{"compound": "LaIrGa5", "space_group": "P4/mmm", "method": "PET-OMat-S (machine-learned potential)", "V/N [Å^3/atom]": 19.9}
{"compound": "Pd3TeSe5", "space_group": "R3, rhombohedral", "method": "rev-vdW-DF2", "V/N [Å^3/atom]": 21.4}
{"compound": "Ba4La3F17", "space_group": "P1", "system": "F vacancy, site 1a at 0.52 -0.0 0.83, in the growth that favours it most", "method": "r2SCAN with HSE06 band edges", "remark": "further charges may be stable", "defect formation energy E^f for a mid-gap Fermi level [eV]": -2.71}
{"compound": "anticotunnite Cs2S (001)/rhombohedral RbErO2 (10-11) junction", "method": "r2SCAN+rVV10 with HSE06 band edges", "remark": "4f levels left out", "VBO (Cs2S relative to RbErO2) [eV]": 1.38, "CBO (Cs2S relative to RbErO2) [eV]": -0.49}
{"compound": "AgIn2AsS2", "space_group": "I-4m2, tetragonal", "system": "antisite silver on the indium sublattice, at the defect's most favorable μ limit", "method": "r2SCAN+rVV10 with HSE06 band edges", "remark": "further charges may be stable", "defect formation energy ΔH_D,q (q = -1, E_F = E_V) [eV]": 2.02, "defect formation energy ΔH_D,q (q = -2, E_F = E_V) [eV]": 2.90}
{"compound": "SrAs", "space_group": "P-62m, hexagonal", "method": "r2SCAN+SOC", "remark": "The undoped crystal's own electrons and holes change the coefficient by 10 μV/K or more up to 10¹⁸ per cm³ at 300 K, up to 10¹⁹ at 600 K and up to 10²⁰ at 900 K, and the second set's often at heavier doping and lower temperature too. Those values, of which some even have their sign reversed, hang on the gap, and on giving electrons and holes the same relaxation time. r2SCAN usually makes a gap too narrow. HSE06 gives these bands a gap of 0.55 eV", "undoped conductivity σ along lattice vector a divided by scattering time τ at 300 K [×10¹⁸ per Ω m s]": 0.0041, "undoped conductivity σ along lattice vector a divided by scattering time τ at 600 K [×10¹⁸ per Ω m s]": 0.13, "undoped conductivity σ along lattice vector a divided by scattering time τ at 900 K [×10¹⁸ per Ω m s]": 0.51, "σ_cc/τ at zero doping and T = 300 K [×10¹⁸ per Ω m s]": 0.026, "σ_cc/τ at zero doping and T = 600 K [×10¹⁸ per Ω m s]": 0.92, "σ_cc/τ at zero doping and T = 900 K [×10¹⁸ per Ω m s]": 4.2}
{"compound": "Sr3SSe2", "space_group": "P-3m1, trigonal", "method": "r²SCAN", "lowest optical phonon frequency at Γ (imaginary shown as negative) [cm^-1]": 79.66, "average lattice thermal conductivity at 300 K [W/m·K]": 7.539, "basal-plane (⊥ c) lattice thermal conductivity at T = 300 K [W/m·K]": 7.611, "κ_ph ∥ c at 300 K [W/m·K]": 7.395, "average κ_L at 300 K (isotopically pure) [W/m·K]": 7.734}
{"compound": "Nb2GaC", "space_group": "R3m", "method": "r²SCAN", "reflection dip wavelength λ_dip [nm]": 480, "reflectance at the dip [%]": 45}
{"compound": "Ti2GaSb3", "space_group": "P-4m2, tetragonal", "method": "r²SCAN", "magnetic moment [μB per atom]": 0.00}
{"compound": "NbWMo4", "space_group": "Cmm2, orthorhombic", "system": "(100)-oriented surface, film 9.5 angstroms in thickness", "method": "r²SCAN", "work function Φ [eV]": 4.01}
{"compound": "BaAgAu2Sn", "space_group": "I-4m2", "method": "r²SCAN", "ε_2 at 3 eV excluding the intraband (Drude) term": 6.5, "ε_2 at 5 eV excluding the intraband (Drude) term": 5.4}
{"compound": "Hf3Fe2In3", "space_group": "P-62m, hexagonal", "method": "r²SCAN", "EFG V_zz (Hf) [×10²¹ V/m²]": 21.3, "hafnium electric field gradient (EFG) asymmetry parameter": 0.07, "magnitude of e²qQ/h at the Hf site [MHz]": 1732, "highest ν_NQR(Hf) [MHz]": 371, "EFG V_zz (Fe) [×10²¹ V/m²]": -3.83, "iron electric field gradient (EFG) asymmetry parameter": 0.00}
{"compound": "C22H18Cl4O4", "space_group": "C2/m, monoclinic", "method": "r2SCAN+rVV10", "energy separation ΔE to the next valence band [eV]": 1.04}
{"compound": "Bi2ZnMnO6", "space_group": "R3", "system": "at 300 K", "method": "r2SCAN+U", "size of cubic forces relative to harmonic forces in per cent for classical thermal motion": 15, "four-phonon percentage of the total scattering rate of heat-carrying phonons": 12, "percentage contribution of tunneling to thermal conductivity": 17}
{"compound": "SrPt2Zn3", "space_group": "P6/mmm", "method": "HSE", "lowest optical phonon frequency at Γ (imaginary shown as negative) [cm^-1]": 79.98}
{"compound": "Bi12NiO20", "space_group": "I23, cubic", "method": "r²SCAN", "size of the spin moment per nickel atom with spin-orbit interaction included [μB]": 1.96, "total spin magnetization with SOC [μB per formula unit]": 3.99}
{"compound": "C30H24CdN4O8", "space_group": "P-1, triclinic", "method": "r2SCAN+rVV10", "EFG V_zz (Cd) [×10²¹ V/m²]": -7.73, "cadmium electric field gradient (EFG) asymmetry parameter": 0.73}
{"compound": "orthorhombic CdP2 (100)/rhombohedral Al2O3 (11-23) stack", "method": "r2SCAN+rVV10", "work of separation W_sep [J/m^2]": 0.98, "shortest nearest-neighbour distance across the interface [Å]": 2.24, "dipole potential step across the interface [eV]": 0.37}
{"compound": "SrCaZn2Bi4", "space_group": "I4mm, tetragonal", "method": "r2SCAN+rVV10", "absorption cross section per particle volume (C_abs/V) for a small sphere immersed in water, 400 to 700 nm [μm²/μm³]": 8.7, "absorption cross section per particle volume (C_abs/V) for a small sphere immersed in water, 700 to 1350 nm [μm²/μm³]": 8.5}
{"compound": "TiPt2Al", "space_group": "Fm-3m", "method": "HSEsol", "V/N [Å^3/atom]": 14.8}
{"compound": "Ba2ScInS5", "space_group": "Cmc21, orthorhombic", "system": "T = 300 K", "method": "r2SCAN+rVV10", "v_median of heat carriers along the axis of smallest κ [km/s]": 1.7, "median relaxation time τ of the heat carriers in the most thermally resistive direction [ps]": 18}
{"compound": "Al3Ga2PAs4", "space_group": "Imm2, orthorhombic", "system": "pressure: 0.5 GPa", "method": "GFN1-xTB (tight binding)", "lowest optical phonon frequency at Γ (imaginary shown as negative) [cm^-1]": 54.01}
{"compound": "LaIrSi3", "space_group": "I4mm, tetragonal", "method": "isotropic Eliashberg theory in r2SCAN", "superconducting critical temperature T_c (isotropic Migdal–Eliashberg, r2SCAN) [K]": 0.6, "observed": "superconducting temperature 0.9 K"}
{"compound": "Sc2ZnO4", "space_group": "R3m, rhombohedral", "system": "pressure: 12 GPa", "method": "r²SCAN", "lowest optical phonon frequency at Γ (imaginary shown as negative) [cm^-1]": 93.73, "average lattice thermal conductivity at 300 K [W/m·K]": 6.993, "κ_ph ∥ c at 300 K [W/m·K]": 5.354, "average κ_L at 300 K (isotopically pure) [W/m·K]": 7.055}